Computed values

Within PBEsol+DMFT, Mg3TiCo4 (P4/mmm) is found to have a γ of 17.496 mJ/(mol K²).
Mn3Fe (P4/mmm) was studied in r²SCAN, where its E above hull equals 49 meV per atom, its cohesive energy E_c equals 3.54 eV/atom, its Fermi-level density of states equals 0.44 per eV per atom, its unrenormalised electronic heat capacity coefficient equals 4.12 mJ/(mol K²) and its D_calc equals 7.00 g/cm3.
Within r2SCAN+rVV10, CaAuBi2 (P4/nmm, no. 129) is found to have an E above hull of 92 meV per atom, a cohesive energy E_c of 3.28 eV/atom, a Fermi-level density of states of 0.44 per eV per atom, an unrenormalised electronic heat capacity coefficient of 4.16 mJ/(mol K²), a D_calc of 10.33 g/cm3 and a DFT+SOC formation energy of -0.504 eV/atom.
Within r²SCAN, Fe4B3 (Pnma, no. 62) is found to have an E above hull of 15 meV per atom, a cohesive energy E_c of 5.56 eV/atom, a Fermi-level density of states of 0.42 per eV per atom, an unrenormalised electronic heat capacity coefficient of 6.86 mJ/(mol K²) and a D_calc of 7.05 g/cm3.
RhIr5 (P4/mmm, no. 123) was studied in r²SCAN, where its E above hull equals 6 meV per atom, its cohesive energy E_c equals 6.85 eV/atom, its Fermi-level density of states equals 0.90 per eV per atom, its unrenormalised electronic heat capacity coefficient equals 12.72 mJ/(mol K²), its D_calc equals 20.85 g/cm3 and its DFT+SOC formation energy equals -0.015 eV/atom.
Within r²SCAN, CuAl2Se4 (I-42m, no. 121) is found to have a wavenumber of the lowest-lying optical phonon at the Brillouin zone centre (negative if imaginary) of 88.53 cm-1, an average linear CTE at room temperature of 8.785 ppm/K, a Grüneisen parameter at room temperature of 0.693, a C_p at room temperature of 163.73 J/(mol K) and an entropy at 298.15 K of 236.88 J/(mol K).
Cu2Au3Ga2 (C2/m, no. 12) was studied in r²SCAN, where its E above hull equals 63 meV per atom, its cohesive energy E_c equals 3.47 eV/atom, its Fermi-level density of states equals 0.28 per eV per atom, its unrenormalised electronic heat capacity coefficient equals 4.62 mJ/(mol K²), its D_calc equals 13.13 g/cm3 and its DFT+SOC formation energy equals -0.087 eV/atom.
ZrTi12Sn3 (Pmmm, no. 47) was studied in r²SCAN, where its E above hull equals 69 meV per atom, its cohesive energy E_c equals 4.69 eV/atom, its Fermi-level density of states equals 0.97 per eV per atom, its unrenormalised electronic heat capacity coefficient equals 36.6 mJ/(mol K²), its D_calc equals 5.79 g/cm3 and its DFT+SOC formation energy equals -0.207 eV/atom.
NbMnFeGa (P-43m) (on the lattice of VMnFeGa) was studied in PBEsol+DMFT (remark: doubtful: a control may not isolate what it is meant to, or may not be quite as described), where its γ equals 23.216 mJ/(mol K²).
Within self-consistent phonons (a learned potential corrected by r2SCAN, on DFT's structure as the potential relaxed it when warm), Y4Rh7As6 (Im-3m) (temperature: 300) is found to have a vibrational entropy at room temperature from SCPH with an r2SCAN-corrected machine-learning potential of 585 J/(mol K), a temperature above which the structure is dynamically stable by SCPH with a machine-learning potential corrected to r2SCAN of 0.0 K and a degree of anharmonicity σ at room temperature from SCPH with a machine-learned potential corrected to r2SCAN, neglecting zero-point vibrations of 0.20.
Mg3Au5 (P4/mmm, no. 123) was studied in r²SCAN, where its E above hull equals 3 meV per atom, its cohesive energy E_c equals 3.29 eV/atom, its Fermi-level density of states equals 0.28 per eV per atom, its unrenormalised electronic heat capacity coefficient equals 5.28 mJ/(mol K²), its D_calc equals 12.54 g/cm3 and its DFT+SOC formation energy equals -0.511 eV/atom.
Within r²SCAN, NiCu3 (C2/m) is found to have an E above hull of 26 meV per atom, a cohesive energy E_c of 4.06 eV/atom, a Fermi-level density of states of 0.49 per eV per atom, an unrenormalised electronic heat capacity coefficient of 4.64 mJ/(mol K²) and a D_calc of 9.31 g/cm3.